DFT results

| compound | space group | system | functional | result |
|---|---|---|---|---|
| tetragonal Ca₄SbAsO | I4mm | electrons as charge carriers | r2SCAN+SOC | Seebeck coefficient (1e+18 cm⁻³ doping, 900 K) -518 uV/K; Seebeck coefficient (1e+19 cm⁻³ doping, 900 K) -323 uV/K; Seebeck coefficient (1e+20 cm⁻³ doping, 900 K) -153 uV/K; Seebeck coefficient (1e+21 cm⁻³ doping, 900 K) -77 uV/K |
| In2S3 | R-3c | electrons | r2SCAN+SOC | Seebeck coefficient (1e+18 cm⁻³ doping, 900 K) -352 uV/K; Seebeck coefficient (1e+19 cm⁻³ doping, 900 K) -172 uV/K |
| orthorhombic MgCd₂O₃ | Cmc2₁ | electrons as charge carriers | r2SCAN+SOC | Seebeck coefficient (1e+18 cm⁻³ doping, 900 K) -456 uV/K; Seebeck coefficient (1e+19 cm⁻³ doping, 900 K) -264 uV/K; Seebeck coefficient (1e+20 cm⁻³ doping, 900 K) -104 uV/K |
| monoclinic Ag₄P₂S₇ | C2/c | electrons as charge carriers | r2SCAN+SOC | Seebeck coefficient (1e+18 cm⁻³ doping, 900 K) -665 uV/K; Seebeck coefficient (1e+19 cm⁻³ doping, 900 K) -467 uV/K; Seebeck coefficient (1e+20 cm⁻³ doping, 900 K) -271 uV/K |
| defect chalcopyrite cadmium gallium telluride | - | electrons as charge carriers | r2SCAN+SOC | Seebeck coefficient (1e+18 cm⁻³ doping, 900 K) -663 uV/K; Seebeck coefficient (1e+19 cm⁻³ doping, 900 K) -466 uV/K; Seebeck coefficient (1e+20 cm⁻³ doping, 900 K) -276 uV/K; Seebeck coefficient (1e+21 cm⁻³ doping, 900 K) -122 uV/K |
| YPtSb | F-43m | electrons | HSE06+SOC | Seebeck coefficient (1e+18 cm⁻³ doping, 900 K) -14 uV/K; Seebeck coefficient (1e+19 cm⁻³ doping, 900 K) -468 uV/K; Seebeck coefficient (1e+20 cm⁻³ doping, 900 K) -342 uV/K; Seebeck coefficient (1e+21 cm⁻³ doping, 900 K) -161 uV/K |
| keatite (SiO2) | P43212 | electrons | HSE06+SOC | Seebeck coefficient (1e+18 cm⁻³ doping, 900 K) -553 uV/K; Seebeck coefficient (1e+19 cm⁻³ doping, 900 K) -356 uV/K; Seebeck coefficient (1e+20 cm⁻³ doping, 900 K) -172 uV/K |
| perovskite calcium zirconium sulfide | Pnma | holes | HSE06+SOC | Seebeck coefficient (1e+18 cm⁻³ doping, 900 K) 648 uV/K; Seebeck coefficient (1e+19 cm⁻³ doping, 900 K) 451 uV/K; Seebeck coefficient (1e+20 cm⁻³ doping, 900 K) 268 uV/K; Seebeck coefficient (1e+21 cm⁻³ doping, 900 K) 132 uV/K |